We ran r2SCAN on ZnPdTeO6 [P-31c] and found that its total (electronic + ionic) dielectric constant is 13.3.

When ScHfTaO6 [P42nm] (+4.5% uniaxial strain along [100]) is calculated with r2SCAN, the total (electronic + ionic) dielectric constant is 32.7.

We ran r²SCAN+U and HSE06 on A-site-ordered perovskite SmCu3Fe4O12 and found that its total (electronic + ionic) dielectric constant is 22.6.

When CsAcSe2 [P63/mmc] (on the lattice of CsAcS2) is calculated with LDA, the total (electronic + ionic) dielectric constant is 10.7.